Simulation summary

PET-OMAD-S (machine-learned potential) predicts that rhombohedral B<sub>5</sub>AlN<sub>6</sub> (R3) has a cell volume (hexagonal axes, 36 atoms) of 236.7 Å³.
PBE0 gives MgHg2S3 (Imm2) a cell volume (12 atoms) of 297.1 Å³.
r2SCAN+rVV10 gives LiTl4F5 (I4/m) a unit-cell volume of 347.5 Å³ and a number of formula units Z of 2.
r2SCAN gives rhombohedral Pd<sub>3</sub>AgSn<sub>2</sub>Sb<sub>6</sub> (R-3) a unit cell volume (hexagonal axes, 36 atoms) of 860.0 Å³.